According to Stillinger-Weber (force field), Cd5SSeTe3 (R3m) has a unit-cell volume (hexagonal axes, 30 atoms) of 921.7 Å³. At the r²SCAN+rVV10 level, silver gold indium sulfide (AgAuIn2S4) (I-42m) shows a unit cell volume of 383.7 Å³ and a number of formula units Z of 2. At the GFN1-xTB (tight binding) level, rock salt InAs (Fm-3m) shows a unit cell volume (Z = 4) of 155.8 Å³ and a volume per atom of 19.48 Å³. According to DFT (PBEsol), rubidium selenide (Rb2Se3) (Cmc2_1) has a cell volume (Z = 4) of 644.1 Å³. According to HSE06+D3(BJ), C14H14N4O6 (P-1) (remark: doubtful: the cell isn't fully relaxed) has a unit cell volume (38 atoms) of 341.2 Å³. At the PET-OMat-S (machine-learned potential) level, In4Al2As3Sb3 (Cm) shows a volume of the unit cell (24 atoms) of 736.5 Å³. At the hybrid DFT (HSE06) level, Hg3ZnSTe3 (R3m) shows a volume of the unit cell (hexagonal axes, 24 atoms) of 747.8 Å³. At the r²SCAN+rVV10 level, lithium platinum bromide (Li2PtBr5) (P-1) shows a cell volume V of 392.5 Å³ and a number of atoms in the cell of 16. At the DFT (r2SCAN) level, sodium thallium indium bromide (Na2TlInBr4) (Imma) shows a unit-cell volume (Z = 4) of 1006 Å³. At the hybrid DFT (HSE06) level, hafnium gallium antimonide (Hf2GaSb3) (P-4m2) shows a unit cell volume of 131.9 Å³, a number of atoms in the cell of 6 and a volume per atom of 21.99 Å³. According to r²SCAN+U, CaAg2VO4 (P1) has a unit cell volume (80 atoms) of 1162 Å³. According to PET-OMat-S (machine-learned potential), titanium tantalum tungsten nitride (TiTa2W3N6) (P3m1) has a volume of the unit cell of 125.9 Å³ and a number of formula units Z of 1. According to DFT (PBE), AuHgPb8 (C222) has a unit cell volume (20 atoms) of 623.2 Å³. At the r²SCAN+U+rVV10 level, Cu3FeGaRh3O9 (P3m1) shows a unit cell volume (17 atoms) of 192.8 Å³. At the r²SCAN+U level, sodium cerium copper chloride (NaCeCu2Cl8) (P-1) shows a volume of the conventional unit cell of 319.0 Å³ and a number of atoms in the cell of 12. According to DFT (r2SCAN), m-Li2ZrO3 has a unit cell volume (24 atoms) of 242.6 Å³.